DFT results

r²SCAN+U predicts that mercury chromium protactinium oxide (Hg2CrPaO6) in R-3 has an electrons per atom (filled shells, Pa 5f) of 1.5, a band centre from the valence band top (filled shells, Pa 5f) of -2.58 eV, an electrons per atom (filled shells, O 2p) of 4.9 and a band centre from the valence band top (filled shells, O 2p) of -2.97 eV.
DFT (r2SCAN) predicts that MgIn4Bi in Cmcm has an electrons per atom (filled shells, Bi 6p) of 3.1 and a band centre from the Fermi level (filled shells, Bi 6p) of -2.87 eV.
DFT (r2SCAN) predicts that the La-Ga compound La2Ga3 in Cmcm has an electrons per atom (filled shells, Ga 4p) of 2.2 and a band centre from the Fermi level (filled shells, Ga 4p) of -1.95 eV.
DFT (r2SCAN) gives the Mn-Pt-Cu compound Mn2Pt9Cu in P4/mmm an electrons per atom (filled shells, Mn 3d) of 5.5, a band centre from the Fermi level (filled shells, Mn 3d) of -2.93 eV, an electrons per atom (filled shells, Pt 5d) of 9.0, a band centre from the Fermi level (filled shells, Pt 5d) of -3.48 eV, an electrons per atom (filled shells, Cu 3d) of 9.7 and a band centre from the Fermi level (filled shells, Cu 3d) of -2.29 eV.